Computed values

At the r²SCAN level, Cs2LuRe(CN)6 (space group Fm-3m, cubic) shows a unit cell volume of 1315 Å³, a number of formula units Z of 4 and a volume per atom of 20.54 Å³.

At the r²SCAN level, K2COS2·2H2O (space group C2, monoclinic) shows a unit cell volume of 384.5 Å³ and a number of formula units Z of 2.

According to r2SCAN+rVV10, inverse perovskite La3SnN has a unit cell volume of 131.8 Å³ and a number of formula units Z of 1.

According to r²SCAN, BaAg3 (space group Pmmn, orthorhombic) has a unit cell volume of 216.6 Å³, a number of atoms in the cell of 8 and a volume per atom of 27.07 Å³.